{"formula": "SnSiP₂", "sg": "#8", "xc": "rVV10", "remark": "doubtful: it relaxed to a cell whose proportions differ from the given one's by over 8%", "cell volume [Å³]": 580.6, "number of formula units Z": 6}
{"formula": "SO₂F₂ (sulfuryl difluoride)", "sg": "#92", "xc": "r2SCAN+rVV10", "cell volume [Å³]": 280.6, "number of formula units Z": 4, "volume per atom [Å³]": 14.03}
{"formula": "Na2PdO2", "sg": "Immm", "xc": "r²SCAN", "cell volume [Å³]": 134.5, "number of formula units Z": 2}
{"formula": "KBaInI₄", "sg": "#24", "xc": "r2SCAN+rVV10", "cell volume [Å³]": 1134, "number of atoms in the cell": 28, "volume per atom [Å³]": 40.50}
{"formula": "anti-NiAs-type niobium(III) nitride", "xc": "PBEsol", "cell volume [Å³]": 42.44, "number of atoms in the cell": 4, "volume per atom [Å³]": 10.61}
{"formula": "HfZrTi₂N₄", "sg": "#47", "xc": "PBEsol", "cell volume (8 atoms) [Å³]": 85.23, "volume per atom [Å³]": 10.65}
{"formula": "Ti2CoAl2", "sg": "I4mm", "xc": "EAM (force field)", "cell volume [Å³]": 159.4, "number of formula units Z": 2}
{"formula": "CdZn₄Se₄S", "sg": "#44", "xc": "r²SCAN", "cell volume [Å³]": 463.6, "number of formula units Z": 2}
{"formula": "Na₂Li₂SnO₄", "sg": "#12", "xc": "PBEsol", "cell volume (18 atoms) [Å³]": 213.6}
{"formula": "WC (tungsten monocarbide)", "sg": "#186", "xc": "LDA", "cell volume [Å³]": 92.41, "number of formula units Z": 4}
{"formula": "FrSeO₂Cl", "sg": "#11", "xc": "r2SCAN+rVV10", "cell volume (10 atoms) [Å³]": 263.9}
{"formula": "Pb4GeSn3", "sg": "P2", "xc": "PET-OMat-S (machine-learned potential)", "cell volume [Å³]": 306.3, "number of formula units Z": 1}